{"formula": "tetragonal CaIr4Sn6", "sg": "I-42m, tetragonal", "xc": "r2SCAN", "average interband contribution to Im(ε) in the 800–2500 nm range": 8.9}
{"formula": "triclinic Na2FeGeCl6", "sg": "P1, triclinic", "xc": "HSE06", "calculated min. direct gap [eV]": 3.68}
{"formula": "rhombohedral Ta2W2O11", "sg": "R-3m, rhombohedral", "case": "valence-band holes", "xc": "HSE06+SOC", "Seebeck coefficient at 600 K and a carrier concentration of 1e+18 cm⁻³ [μV K⁻¹]": 835, "Seebeck coefficient at 600 K and a carrier concentration of 1e+19 cm⁻³ [μV K⁻¹]": 636, "Seebeck coefficient at 600 K and a carrier concentration of 1e+20 cm⁻³ [μV K⁻¹]": 438, "Seebeck coefficient at 600 K and a carrier concentration of 1e+21 cm⁻³ [μV K⁻¹]": 238}
{"formula": "orthorhombic LiCd2InTe4", "sg": "Pmn2_1, orthorhombic", "xc": "HSE06", "energy above the lowest-energy combination of other phases [meV/atom]": 2}
{"formula": "monoclinic Hg3VS2F6", "sg": "C2/m, monoclinic", "xc": "HSE06", "largest absolute integrated magnetization in any V atomic sphere [μB]": 0.77}
{"formula": "rhombohedral RbLi6BiO6", "sg": "R-3m, rhombohedral", "xc": "r2SCAN", "ΔE_hull [meV/atom]": 0.0, "atomisation energy per atom [eV/atom]": 3.94, "theoretical density [g/cm3]": 4.75, "formation energy with SOC [eV/atom]": -1.799}
{"formula": "trigonal AuNiPd2", "sg": "P3m1, trigonal", "xc": "LDA", "remark": "doubtful: it includes the strain energy of another functional's geometry", "enthalpy of formation [eV/atom]": 0.10}
{"formula": "FeB-type HfSi", "sg": "Pnma, orthorhombic", "xc": "PBEsol", "enthalpy of formation [eV/atom]": -0.90, "expt.": "formation enthalpy = -142 kJ/mol (298 K)"}
{"formula": "tetragonal Nb2Pt", "sg": "I4/mcm, tetragonal", "xc": "r2SCAN", "min. optical phonon freq. at Γ (imag. as negative) [cm⁻¹]": 89.40}
{"formula": "tetragonal Y4TaN5", "sg": "I4/m, tetragonal", "xc": "r2SCAN", "photon-energy span of the optically clear window above the lowest-lying plasmon mode [eV]": 0.53, "width of the energy window where the principal components of Re ε differ in sign [eV]": 0.00, "metric chroma (C*)": 43, "color coordinate L*": 41, "a* (+ red, − green)": 42, "yellowness (b*)": -11}
{"formula": "Mg8Pt4B", "sg": "Fd-3m", "xc": "r2SCAN", "reflectance (λ = 450 nm) [%]": 62, "reflectance (λ = 550 nm) [%]": 65, "reflectance (λ = 633 nm) [%]": 63, "reflectance (λ = 650 nm) [%]": 63}
{"formula": "CsPb2F5", "sg": "I4/mmm", "case": "O substituting for F (4-fold site), 1 in 20", "xc": "HSE06", "calculated maximum bandgap in the neighbourhood of the Fermi energy [eV]": 3.309, "calculated energy separation between the highest filled and lowest empty states [eV]": 0.000}
{"formula": "orthorhombic Zr2Cu2Ga", "sg": "Immm, orthorhombic", "xc": "r2SCAN", "zirconium electric field gradient (Vzz) [×10²¹ V/m²]": -1.03, "zirconium electric field gradient (EFG) asymmetry parameter": 0.55, "size of the Zr NMR quadrupolar coupling CQ [MHz]": 4.40, "maximum zirconium nuclear quadrupole resonance (NQR) frequency [MHz]": 1.25, "copper electric field gradient (Vzz) [×10²¹ V/m²]": 2.17, "copper electric field gradient (EFG) asymmetry parameter": 0.40}
{"formula": "orthorhombic LiZnIn2Br5", "sg": "Cmc2_1, orthorhombic", "xc": "r2SCAN+rVV10", "lithium electric field gradient (Vzz) [×10²¹ V/m²]": 0.038, "lithium electric field gradient (EFG) asymmetry parameter": 0.51, "size of the Li NMR quadrupolar coupling CQ [MHz]": 0.037, "maximum lithium nuclear quadrupole resonance (NQR) frequency [MHz]": 0.019, "zinc electric field gradient (Vzz) [×10²¹ V/m²]": -2.52, "zinc electric field gradient (EFG) asymmetry parameter": 0.35}
{"formula": "monoclinic Ag2CdSiTe2Se2", "sg": "C2, monoclinic", "case": "valence-band holes", "xc": "r2SCAN+SOC", "remark": "The undoped crystal's own electrons and holes change the coefficient by 10 μV/K or more up to 10¹⁹ per cm³ at 900 K, and the second set's often at heavier doping and lower temperature too. Those values hang on the gap, and on giving electrons and holes the same relaxation time. r2SCAN usually makes a gap too narrow. HSE06 gives these bands a gap of 1.18 eV", "highest power factor normalised by the relaxation time at 300 K [×10¹⁰ W/(m K² s)]": 16, "highest power factor normalised by the relaxation time at 600 K [×10¹⁰ W/(m K² s)]": 37, "highest power factor normalised by the relaxation time at 900 K [×10¹⁰ W/(m K² s)]": 50}
{"formula": "orthorhombic VNiSi", "sg": "Pnma, orthorhombic", "case": "ε_[001] = -1.2%, uniaxial", "xc": "r2SCAN", "longest Si bond length in the first coordination shell [angstrom]": 2.549, "average strain perpendicular to the loading direction [%]": 0.381}
{"formula": "orthorhombic CaCoIn4", "sg": "Pmma, orthorhombic", "xc": "r2SCAN", "elastic constant C44 [GPa]": 45.8, "elastic constant C55 [GPa]": 38.5, "elastic constant C66 [GPa]": 45.5}
{"formula": "orthorhombic La3SnSi", "sg": "Cmmm, orthorhombic", "xc": "r2SCAN", "tin electric field gradient (EFG) asymmetry parameter": 0.78, "silicon electric field gradient (Vzz) [×10²¹ V/m²]": 2.59, "silicon electric field gradient (EFG) asymmetry parameter": 0.27}
{"formula": "tetragonal KTlMg2F6", "sg": "P4/mmm, tetragonal", "xc": "r2SCAN", "me* (∥ ab) [mₑ]": 0.46}
{"formula": "monoclinic Nb2Ru3Zn2", "sg": "C2/m, monoclinic", "xc": "r2SCAN", "ħω_p (intraband, unscreened) [eV]": 3.14, "lowest bare plasma energy over all polarisations [eV]": 2.77, "lowest plasmon excitation energy [eV]": 13.42, "solar absorptance αs (opaque) [%]": 43, "visible light transmittance of a 10 nm film [%]": 13, "width of the photon-energy range with hyperbolic dispersion [eV]": 0.00}
{"formula": "trigonal PbSiO4", "sg": "P3_121, trigonal", "xc": "r2SCAN", "theoretical density [g/cm3]": 5.74, "energy above the lowest-energy combination of other phases [meV/atom]": 192, "atomisation energy per atom [eV/atom]": 4.94}
{"formula": "tetragonal CuAgGa4", "sg": "P4/mmm, tetragonal", "xc": "r2SCAN", "copper electric field gradient (Vzz) [×10²¹ V/m²]": 0.67, "copper electric field gradient (EFG) asymmetry parameter": 0.00, "size of the Cu NMR quadrupolar coupling CQ [MHz]": 3.58, "maximum copper nuclear quadrupole resonance (NQR) frequency [MHz]": 1.79, "silver electric field gradient (Vzz) [×10²¹ V/m²]": -4.61, "silver electric field gradient (EFG) asymmetry parameter": 0.00}
{"formula": "Ca3VN3 (001)/Ga2Te5 (101) stack", "xc": "r2SCAN+rVV10 with HSE06 band edges", "valence band lineup (Ca3VN3 measured from Ga2Te5) [eV]": -0.38, "conduction band lineup (Ca3VN3 measured from Ga2Te5) [eV]": 0.03}
{"formula": "tetragonal ordered Mg0.2Zn0.8Te", "sg": "I-4m2, tetragonal", "xc": "HSE06", "V/N [A^3/atom]": 29.9}